crystal  symmetry  theory  E_surf [J/m²]
(11-1) Cs12Hg11CdSb12Se36 surface  Cm  r2SCAN meta-GGA  0.1
(0001) CuAl2SiBS7 surface  P31  r2SCAN meta-GGA  0.3